| crystal | space group | system | theory | HSE06 conduction-band effective mass in the light-mass direction [mₑ] | maximum eigenvalue of the electron effective mass tensor at the HSE06 level [mₑ] | HSE06 electron DOS mass [mₑ] | assured DOS mass md* for electrons from HSE06 [mₑ] | n-type Fermi surface complexity factor Nv*K* from HSE06 | assured electron Fermi-surface complexity factor Nv*K* at the HSE06 level |
|---|---|---|---|---|---|---|---|---|---|
| trigonal ZnGe4S5 | P3m1 | carriers: electrons | a calculation of masses (PBEsol's bands fitted to HSE06's, with spin-orbit coupling) | 0.38 | 0.54 | 1.47 | 1.47 | 6.6 | 6.6 |